Calculated properties

Within r²SCAN+rVV10, C10H8N2Se (P-1) is found to have a mean Bader charge (C) of 0.16 e, a mean Bader charge (H) of 0.08 e, a mean Bader charge (N) of -1.29 e and a mean Bader charge (Se) of 0.32 e.
Holes in SrAuScTe3 (P21/m) was studied in HSE06 + SOC, where its highest power factor over relaxation time (300 K) equals 3.2 ×10¹⁰ W/(m K² s), its highest power factor over relaxation time (600 K) equals 8.5 ×10¹⁰ W/(m K² s) and its highest power factor over relaxation time (900 K) equals 15 ×10¹⁰ W/(m K² s).
Within r²SCAN, MgPdPt (No. 6) is found to have a nearest neighbours (Mg–Pt) of 2.68 Å, a nearest neighbours (Mg–Pd) of 2.69 Å and a nearest neighbours (Pd–Pt) of 2.74 Å.
Within HSE, the (100) surface plane of Ag3In2(PO4)3 (No. 15) (O termination above O and O, from the bulk band edges) is found to have a surface electron affinity of 4.4 eV.
VFe4Al3 (No. 123) was studied in r²SCAN, where its nearest neighbours (V–Fe) equals 2.43 Å and its nearest neighbours (Fe–Al) equals 2.50 Å.
Within r²SCAN+rVV10, ordered BaMg0.5Zn0.5Bi2 (No. 119) is found to have a density of 7.61 g/cm³.
Within HSE06 + SOC, holes in HfSnO4 (Cmmm) is found to have a highest power factor over relaxation time (300 K) of 5.3 ×10¹⁰ W/(m K² s), a highest power factor over relaxation time (600 K) of 15 ×10¹⁰ W/(m K² s) and a highest power factor over relaxation time (900 K) of 30 ×10¹⁰ W/(m K² s).
HfZrNbAu (No. 99) was studied in r²SCAN, where its mean Bader charge (Hf) equals 1.02 e, its mean Bader charge (Zr) equals 1.09 e, its mean Bader charge (Nb) equals -0.55 e and its mean Bader charge (Au) equals -1.56 e.
gallium tantalate (No. 12) was studied in HSE, where its lattice constant a equals 12.53 Å, its lattice constant b equals 3.750 Å, its lattice constant c equals 6.685 Å, its density equals 6.958 g/cm³, its mean distance to the nearest neighbour equals 1.884 Å and its β of the conventional cell equals 107.0 °.
the Ge–In0.75Al0.25As0.0625P0.9375 heterointerface grown on Ge(110) was studied in HSE06 + SOC, where its hole barrier from the first layer into the second equals 0.989 eV, its computed first layer's gap equals 0.716 eV and its computed second layer's gap equals 1.84 eV.
ScZrRh2 (No. 225) was studied in DFT-LDA, where its lowest optical phonon at the zone centre (negative if imaginary) equals 128.0 cm⁻¹.
Ag4OF2 (No. 139) was studied in r²SCAN, where its interband onset equals 1.78 eV, its sunlight absorbed by an opaque piece equals 81 %, its daylight through a 10 nm film equals 71 %, its width of hyperbolic range equals 0.00 eV and its mean interband ε2 from 800 to 2500 nm equals 0.01.
C18H16Ge (C2/c) was studied in r²SCAN+rVV10 shifted to the HSE06 gap, where its refractive index at 589 nm (along b) equals 1.81, its refractive index at 589 nm (at 30° from c) equals 1.82 and its refractive index at 589 nm (at 58° from a) equals 1.99.
Within HSE, the (10-1) surface plane of lithium periodate (No. 14) (half a layer of O termination above half a layer of O, O, O, I, 2 Li, I, O, O, 2 O, 2 O and O, from the bulk band edges) is found to have a surface electron affinity of 6.1 eV.
Within r²SCAN, barium zinc pyrophosphate (No. 2) is found to have a percent change of axes for 1 percent of volume (a) of 0.14, a percent change of axes for 1 percent of volume (b) of 0.66 and a percent change of axes for 1 percent of volume (c) of 0.23.
Ru4Zn2Si3 (I4/mmm) was studied in r²SCAN, where its density equals 8.95 g/cm³, its energy above competing phases equals 26 meV/atom, its cohesive energy equals 5.17 eV/atom and its states at Fermi level equals 0.36 per eV per atom.
Within r²SCAN, a substitutional Ta impurity at the Mg site (Ta_{Mg}) in karrooite (magnesium dititanate) (No. 63) (1 in 6) is found to have a largest spin moment on one atom of 0.434 μB.
Hf2TiSiC4 (P3m1) was studied in GGA-PBEsol (remark: without LO-TO splitting), where its highest zone-center phonon frequency equals 756 cm⁻¹.
Within r²SCAN, CaSO3 (P21/c) (at 300 K) is found to have a cubic forces at classical thermal displacements percent of harmonic of 14, a four phonon percent of heat carrying phonons scattering of 12 and a tunnelling percent of conductivity of 11.
Within r²SCAN with HSE06 band edges, a substitutional Nb impurity at the W site (Nb_{W}) in low-temperature La2WO6 (site 4a at 0.05 0.73 0.82) is found to have a zero phonon line (electron capture at charge 0) of 3.73 eV, a relaxation energy (electron capture at charge 0) of 1.24 eV, a mean phonon energy (electron capture at charge 0) of 49 meV, a lower bound on the Huang Rhys factor (electron capture at charge 0) of 25.1 and an emission peak if radiative (electron capture at charge 0) of 2.48 eV.
orthorhombic zinc silicon nitride (No. 33) was studied in DD-RSH-CAM with spin-orbit coupling, where its computed band gap equals 5.6 eV.
Within HSE, Cu3CrS4 (No. 215) is found to have a computed band gap of 0.0 eV.
Nb on Zr's site in ZrGeO4 (I41/a) was studied in r²SCAN with HSE06 band edges, where its transition level above valence band (+1/0) equals 3.60 eV and its transition level below conduction band (+1/0) equals 2.18 eV.
Within r²SCAN, Sr2Pt3ZnAl4 (No. 115) is found to have a reflectance (450 nm) of 64 %, a reflectance (550 nm) of 68 %, a reflectance (633 nm) of 68 % and a reflectance (650 nm) of 68 %.
Within r²SCAN, a random solid solution of Zn0.938Cu0.062O (No. 186) is found to have a formation energy of -1.6 eV per atom.
CsCuHfSe2S (No. 63) was studied in r²SCAN+rVV10, where its mean Bader basin volume (Cs) equals 34.1 Å³, its mean Bader basin volume (Cu) equals 13.1 Å³, its mean Bader basin volume (Hf) equals 12.9 Å³, its mean Bader basin volume (Se) equals 32.2 Å³ and its mean Bader basin volume (S) equals 24.5 Å³.
SnSi2Ge2 (Cm) (at 1 GPa) was studied in r²SCAN, where its lattice constant a equals 13.43 Å, its lattice constant b equals 4.043 Å, its lattice constant c equals 9.909 Å, its density equals 4.532 g/cm³, its mean distance to the nearest neighbour equals 2.428 Å and its shortest distance from Si to its first shell of neighbours equals 2.375 Å.
Within r²SCAN, La3Rh7Pt2 (No. 166) is found to have a reflectance (450 nm) of 57 %, a reflectance (550 nm) of 60 %, a reflectance (633 nm) of 64 % and a reflectance (650 nm) of 64 %.
Within r²SCAN+rVV10 with HSE06 band edges, P63mc CdSe(10-10) on Pa-3 MgTe2(100) is found to have a valence offset (film less substrate) of -0.393 eV and a conduction offset (film less substrate) of -0.678 eV.
CsCr5S8 (No. 12) (at 600 K) was studied in r²SCAN, where its lattice thermal conductivity within one 100 nm grain (a) equals 1.6 W/(m K), its lattice thermal conductivity within one 100 nm grain (b) equals 5.5 W/(m K) and its lattice thermal conductivity within one 100 nm grain (c) equals 1.3 W/(m K).
Within r²SCAN, the (110) surface plane of Rh4Cu (No. 87) (4.2 Å film) is found to have a mean distance to the nearest neighbour of 2.536 Å, a distance between the film's outermost nuclei of 3.002 Å and a shortest distance between two atoms of 2.528 Å.
Within r²SCAN, Tl3HSe2O8 (No. 12) is found to have an electron density of states mass of 3.0 m_e, an effective density of conduction states at 300 K of 1.3e+20 per cm³, a distance to the next conduction band of 0.09 eV, a hole mass of 2.7 m_e, a hole density of states mass of 8.0 m_e and an effective density of valence states at 300 K of 5.7e+20 per cm³.